Computed values

* BaCaCoO<sub>4</sub> (P2<sub>1</sub>/m): r²SCAN+U average cobalt spin moment with its induced spin polarisation included 5 μB
* ScTaFe<sub>2</sub> (P4/mmm): r²SCAN EFG tensor eigenvalue V<sub>zz</sub> for Sc -1.16 ×10²¹ V/m², EFG asymmetry parameter η at the Sc site 0.00, size of the Sc NMR quadrupolar coupling C<sub>Q</sub> 6.16 MHz, frequency of the uppermost Sc NQR line 1.32 MHz, EFG tensor eigenvalue V<sub>zz</sub> for Ta 8.97 ×10²¹ V/m², EFG asymmetry parameter η at the Ta site 0.00
* Cu3Ag (C2/m): r²SCAN formation energy 0.11 eV/atom
* ZrVIr (Imma): BEEF-vdW (remark: doubtful: it includes the strain energy of another functional's geometry) formation energy -0.67 eV/atom
* Bi<sub>2</sub>ZnF<sub>8</sub> (C2/m): r²SCAN shifted to the HSE06 gap + SOC optical absorption edge at 1 μm⁻¹ (direct transitions only) 5.46 eV, calculated blueshift of the absorption onset from the bandgap 0.15 eV, optical absorption edge at 10 μm⁻¹ (direct transitions only) 5.63 eV, linear absorption coefficient (direct transitions, 589 nm) 0.00 per μm, ideal solar cell efficiency η (thickness L = 0.5 μm, direct absorption) 0.0 %
* TaFeCoNi (Pmmm): r²SCAN site-projected magnetic moment of Ta -0.40 μB, site-projected magnetic moment of Fe 2.07 μB, site-projected magnetic moment of Co 0.70 μB, site-projected magnetic moment of Ni -0.05 μB
* RbPdPSe4 (I4/mcm): r²SCAN+rVV10 mean Bader charge on rubidium atoms 0.82 e, mean Bader charge on palladium atoms 0.20 e, mean Bader charge on phosphorus atoms 0.52 e, mean Bader charge on selenium atoms -0.39 e
* Sr<sub>2</sub>MgWN<sub>4</sub> (Pmmn): r²SCAN powder SHG coefficient 0.00 pm/V, largest second-harmonic generation d coefficient for all-parallel polarisations 0.00 pm/V